Simulation summary

Within DFT-r2SCAN, Al1 Fe8 Ta1 Zr2 in R3m is found to have a volume of the unit cell (hexagonal axes) of 501.5 Å³ and a number of formula units Z of 3.
F6 Rb2 Th1 in P-62m was studied in DFT-HSE06, where its unit cell volume equals 159.1 Å³, its number of atoms in the cell equals 9 and its volume per atom equals 17.68 Å³.
Within DFT-PBEsol, Ca2 Ge1 Mg2 Si1 in P2_1/m is found to have a unit cell volume (12 atoms) of 270.1 Å³.
As1 O6 Sb1 Sc2 in R3m was studied in PET-OMat-S+D3(BJ) (machine-learned potential), where its unit cell volume (hexagonal axes, 30 atoms) equals 440.4 Å³.
WZ InAs was studied in GFN1-xTB (tight binding), where its unit cell volume (4 atoms) equals 112.4 Å³ and its volume per atom equals 28.11 Å³.
Ag1 Br6 Ca2 Li1 in R3 was studied in PBEsol+D3, where its cell volume V (hexagonal axes, 30 atoms) equals 804.1 Å³.
Within mBEEF, Al2 Cu1 Pt3 in P3m1 is found to have a volume of the unit cell (6 atoms) of 84.41 Å³ and a volume per atom of 14.07 Å³.
Al1 Ni2 in Pnma was studied in DFT-r2SCAN, where its cell volume V equals 134.7 Å³ and its number of atoms in the cell equals 12.
Within AM05, Ti2CuSn in P4/mmm is found to have a cell volume of 64.11 Å³ and a number of atoms in the cell of 4.
Al2 As1 Sb1 in P3m1 was studied in PET-MAD-S 1.6 (machine-learned potential), where its unit cell volume equals 104.8 Å³ and its number of formula units Z equals 1.
Zr2AlC MAX phase was studied in DFT-r2SCAN, where its unit cell volume (8 atoms) equals 139.1 Å³.
Within DFT-r2SCAN, TaNbSi2 in R-3m is found to have a unit cell volume (hexagonal axes) of 203.0 Å³ and a number of formula units Z of 3.
Co1 In3 in P4_2/mnm was studied in DFT-PBEsol, where its cell volume (Z = 4) equals 321.0 Å³ and its volume per atom equals 20.06 Å³.
Co3 Ni4 Ru1 Si4 in Pm was studied in DFT-PBEsol, where its volume of the conventional unit cell (12 atoms) equals 130.1 Å³.
CsCl-type ScRu was studied in AM05, where its cell volume V equals 31.77 Å³ and its number of formula units Z equals 1.
LiLa2TaO6 in P21/c was studied in DFT-r2SCAN, where its conventional cell volume (Z = 2) equals 258.6 Å³.
As6 In7 P1 in R3m was studied in HISS+SOC, where its cell volume V (hexagonal axes) equals 1153 Å³ and its number of formula units Z equals 3.
Within r2SCAN+rVV10, Ca1 Rb1 Sb1 in P4/nmm is found to have a unit cell volume of 241.7 Å³ and a number of atoms in the cell of 6.
Within DFT-r2SCAN, B2 Ba1 S6 Si1 in P1 is found to have a volume of the unit cell (Z = 1) of 193.6 Å³.
monoclinic InGaO3 in C2/m was studied in DFT-PBEsol, where its volume of the conventional unit cell equals 235.2 Å³, its number of atoms in the cell equals 20 and its volume per atom equals 11.76 Å³.
Co2 Si1 Sn3 in Pn-3m was studied in PET-OMAD-S (machine-learned potential), where its cell volume V equals 209.1 Å³, its number of atoms in the cell equals 12 and its volume per atom equals 17.42 Å³.
Within DFT-PBEsol, Co2NiMgC in P4/mmm is found to have a unit-cell volume (Z = 1) of 52.19 Å³.
Within SevenNet-0 (machine-learned potential), Ta2NbCrN4 in P3m1 is found to have a unit-cell volume (Z = 1) of 96.06 Å³.
Cd1 Cs1 Sc1 Te3 in Cmcm was studied in r2SCAN+rVV10, where its conventional cell volume equals 839.3 Å³ and its number of formula units Z equals 4.